Simulation summary

According to SOGGA, AuInMg in F-43m, cubic has a cell volume (Z = 4) of 262.7 Å³.
According to DFT-r2SCAN, Be2ScSi2Ti in P-3m1, trigonal has a cell volume (Z = 1) of 82.56 Å³ and a volume per atom of 13.76 Å³.
At the PET-OMAD-S (machine-learned potential) level, AgCaSb in F-43m, cubic shows a cell volume (Z = 4) of 303.6 Å³.
According to AM05, Br2IK in R-3m, rhombohedral has a cell volume (hexagonal axes, Z = 3) of 424.7 Å³.
At the DFT-r2SCAN level, PReRu in P-62m, hexagonal shows a cell volume (Z = 3) of 119.2 Å³ and a volume per atom of 13.24 Å³.
At the vdW-DF level, Ge8PbSi3 in P3m1, trigonal shows a cell volume (Z = 1) of 313.7 Å³ and a volume per atom of 26.14 Å³.
At the PET-OMat-S (machine-learned potential) level, CMoV in P3m1, trigonal shows a cell volume of 35.31 Å³ and a number of atoms in the cell of 3.
According to DFT-PBE, AsBInSb in Pmm2, orthorhombic has a cell volume (Z = 2) of 186.0 Å³.
At the PET-OMAD-S (machine-learned potential) level, CuAsSe2 in Pna21 (remark: doubtful: it relaxed to a cell whose proportions differ from the given one's by over 8%) shows a cell volume (Z = 4) of 350.2 Å³.
According to DFT-HSE06, F8TlV in Amm2, orthorhombic has a cell volume of 273.0 Å³ and a number of atoms in the cell of 20.
At the MACE-MPA-0 (machine-learned potential) level, O3SnZn in P2/c, monoclinic shows a cell volume (20 atoms) of 233.8 Å³ and a volume per atom of 11.69 Å³.
According to r2SCAN+rVV10, Ba12Rh5Ag in C2/m has a cell volume of 1533 Å³ and a number of formula units Z of 2.
At the DFT-r2SCAN level, BeHg2Te3 in Cmc21 shows a cell volume of 729.5 Å³ and a number of formula units Z of 4.
According to TM, Al8La3Sr in P3m1, trigonal has a cell volume of 265.8 Å³ and a number of formula units Z of 1.
At the DFT-r2SCAN level, DyLi5S4 in R-3m, rhombohedral shows a cell volume (hexagonal axes, Z = 6) of 1085 Å³ and a volume per atom of 18.08 Å³.
At the BLYP level, AuSb2 in Fm-3m, cubic shows a cell volume (12 atoms) of 350.8 Å³.
At the DFT-PBEsol level, LiMgLa2Rh2Si4 in C222 shows a cell volume (20 atoms) of 358.0 Å³.
According to DFT-PBE, GeMoSi in I4mm, tetragonal has a cell volume (6 atoms) of 86.83 Å³.
According to r2SCAN+rVV10, Y7Bi4 in C2/m has a cell volume (Z = 4) of 1327 Å³.
According to DFT-r2SCAN, Fe3Ga in Immm, orthorhombic has a cell volume of 97.84 Å³ and a number of atoms in the cell of 8.
At the r2SCAN+rVV10 level, STeTh in Pnma, orthorhombic shows a cell volume of 315.5 Å³, a number of formula units Z of 4 and a volume per atom of 26.29 Å³.
According to DFT-r2SCAN, K3YF6 in P21/c has a cell volume (Z = 2) of 369.6 Å³ and a volume per atom of 18.48 Å³.
At the MACE-MPA-0 (machine-learned potential) level, InAl2B2As5 in R3m shows a cell volume (hexagonal axes, Z = 3) of 628.8 Å³.
At the GFN1-xTB (tight binding) level, TiO2(B) in C2/m shows a cell volume of 253.7 Å³ and a number of formula units Z of 8.
According to SevenNet-l3i5 (machine-learned potential), Ga3GeMn8 in Amm2, orthorhombic has a cell volume (24 atoms) of 316.1 Å³ and a volume per atom of 13.17 Å³.
At the DFT-HSE06 level, Pb6SiS8 in F-43m shows a cell volume (Z = 4) of 2079 Å³.
According to PET-OMat-S (machine-learned potential), Co2Mo in Fd-3m, cubic has a cell volume (Z = 8) of 287.4 Å³.
According to MACE-MPA-0 (machine-learned potential), Ga2OTi6 in Fm-3m, cubic has a cell volume of 543.8 Å³ and a number of atoms in the cell of 36.
At the MACE-MPA-0 (machine-learned potential) level, KO3Ru in Pm-3m, cubic shows a cell volume of 61.29 Å³ and a number of atoms in the cell of 5.
At the DFT-PBEsol level, defect chalcopyrite HgGa2Se4 in I-4 shows a cell volume of 356.6 Å³ and a number of formula units Z of 2.
According to rev-vdW-DF2, PtS2Se4Sn2 in C2/m, monoclinic has a cell volume of 425.5 Å³ and a number of atoms in the cell of 18.
According to DFT-r2SCAN, Ge4O16Rb4Si3 in R3m, rhombohedral has a cell volume (hexagonal axes) of 1272 Å³, a number of atoms in the cell of 81 and a volume per atom of 15.70 Å³.